Simulation summary

Within r²SCAN, trigonal Ge4SiC (space group P3m1, trigonal) is found to have a unit cell volume of 111.0 Å³ and a number of atoms in the cell of 6.